According to DFT-r2SCAN, InCa2Ge2 [P4/mbm] (remark: metallic, and in good metals electrons carry most of the heat) has a K/G of 1.39, a speed of sound (longitudinal) of 4.64 km/s, a transverse elastic wave velocity v_t of 2.81 km/s, a mean acoustic wave velocity of 3.10 km/s, a T_Debye of 320 K and a minimum lattice contribution to the thermal conductivity of 0.69 W/(m K). According to r2SCAN+U, BaTmFe4O7 [P21] has a K/G of 3.08, a speed of sound (longitudinal) of 5.38 km/s, a transverse elastic wave velocity v_t of 2.56 km/s, a mean acoustic wave velocity of 2.88 km/s, a T_Debye of 358 K and a minimum lattice contribution to the thermal conductivity of 1.0 W/(m K). At the r2SCAN+rVV10 level, C13H14Co [Pc] shows a K/G of 1.65, a speed of sound (longitudinal) of 3.76 km/s, a transverse elastic wave velocity v_t of 2.18 km/s, a mean acoustic wave velocity of 2.42 km/s, a T_Debye of 358 K and a minimum lattice contribution to the thermal conductivity of 1.1 W/(m K). At the r2SCAN+U level, Mg3MnO8B2 [C2/m] shows a K/G of 1.95, a speed of sound (longitudinal) of 8.65 km/s, a transverse elastic wave velocity v_t of 4.77 km/s, a mean acoustic wave velocity of 5.32 km/s, a T_Debye of 752 K and a minimum lattice contribution to the thermal conductivity of 2.3 W/(m K). According to r2SCAN+rVV10, SmRbTe2 [R-3m] has a K/G of 1.65, a speed of sound (longitudinal) of 3.23 km/s, a transverse elastic wave velocity v_t of 1.87 km/s, a mean acoustic wave velocity of 2.07 km/s, a T_Debye of 184 K and a minimum lattice contribution to the thermal conductivity of 0.34 W/(m K). According to DFT-r2SCAN, SnPtMgCa [Cmc2_1] (remark: metallic, and in good metals electrons carry most of the heat) has a K/G of 1.97, a speed of sound (longitudinal) of 4.05 km/s, a transverse elastic wave velocity v_t of 2.23 km/s, a mean acoustic wave velocity of 2.49 km/s, a T_Debye of 263 K and a minimum lattice contribution to the thermal conductivity of 0.60 W/(m K). According to DFT-r2SCAN, ordered LaGe0.5Si0.5 [Amm2] has a K/G of 1.63, a speed of sound (longitudinal) of 4.49 km/s, a transverse elastic wave velocity v_t of 2.61 km/s, a mean acoustic wave velocity of 2.89 km/s, a T_Debye of 289 K and a minimum lattice contribution to the thermal conductivity of 0.61 W/(m K). According to DFT-r2SCAN, Al4Au2Sr3 [C2/m] (remark: metallic, and in good metals electrons carry most of the heat) has a K/G of 2.20, a speed of sound (longitudinal) of 3.83 km/s, a transverse elastic wave velocity v_t of 2.04 km/s, a mean acoustic wave velocity of 2.28 km/s, a T_Debye of 229 K and a minimum lattice contribution to the thermal conductivity of 0.50 W/(m K). At the DFT-r2SCAN level, Ga2Co5Mn [I4/mmm] (remark: metallic, and in good metals electrons carry most of the heat) shows a K/G of 1.97, a speed of sound (longitudinal) of 6.04 km/s, a transverse elastic wave velocity v_t of 3.32 km/s, a mean acoustic wave velocity of 3.71 km/s, a T_Debye of 487 K and a minimum lattice contribution to the thermal conductivity of 1.4 W/(m K). According to DFT-r2SCAN, PtPdSr2O6 [R-3] has a K/G of 2.83, a speed of sound (longitudinal) of 5.60 km/s, a transverse elastic wave velocity v_t of 2.75 km/s, a mean acoustic wave velocity of 3.08 km/s, a T_Debye of 396 K and a minimum lattice contribution to the thermal conductivity of 1.2 W/(m K). According to r2SCAN+rVV10, C7H14CuN4S2 [P2_1] has a K/G of 2.05, a speed of sound (longitudinal) of 3.64 km/s, a transverse elastic wave velocity v_t of 1.98 km/s, a mean acoustic wave velocity of 2.21 km/s, a T_Debye of 307 K and a minimum lattice contribution to the thermal conductivity of 0.92 W/(m K). According to DFT-r2SCAN, Al3Zn5Sr2 [P-4m2] (remark: metallic, and in good metals electrons carry most of the heat) has a K/G of 1.95, a speed of sound (longitudinal) of 4.53 km/s, a transverse elastic wave velocity v_t of 2.50 km/s, a mean acoustic wave velocity of 2.79 km/s, a T_Debye of 302 K and a minimum lattice contribution to the thermal conductivity of 0.70 W/(m K). At the DFT-r2SCAN level, GaCu5 [P-62m] (remark: metallic, and in good metals electrons carry most of the heat) shows a K/G of 3.08, a speed of sound (longitudinal) of 4.96 km/s, a transverse elastic wave velocity v_t of 2.36 km/s, a mean acoustic wave velocity of 2.66 km/s, a T_Debye of 347 K and a minimum lattice contribution to the thermal conductivity of 1.0 W/(m K). According to r2SCAN+U, MoMgF6 [R-3] has a K/G of 0.85, a speed of sound (longitudinal) of 3.91 km/s, a transverse elastic wave velocity v_t of 2.64 km/s, a mean acoustic wave velocity of 2.89 km/s, a T_Debye of 363 K and a minimum lattice contribution to the thermal conductivity of 0.91 W/(m K). According to DFT-r2SCAN, Ca3Mg2Al4 [C2/m] (remark: metallic, and in good metals electrons carry most of the heat) has a K/G of 1.22, a speed of sound (longitudinal) of 6.51 km/s, a transverse elastic wave velocity v_t of 4.07 km/s, a mean acoustic wave velocity of 4.48 km/s, a T_Debye of 462 K and a minimum lattice contribution to the thermal conductivity of 0.98 W/(m K). According to DFT-r2SCAN, Cu2HgSnS4 [I-42m] has a K/G of 2.89, a speed of sound (longitudinal) of 4.31 km/s, a transverse elastic wave velocity v_t of 2.10 km/s, a mean acoustic wave velocity of 2.36 km/s, a T_Debye of 253 K and a minimum lattice contribution to the thermal conductivity of 0.62 W/(m K).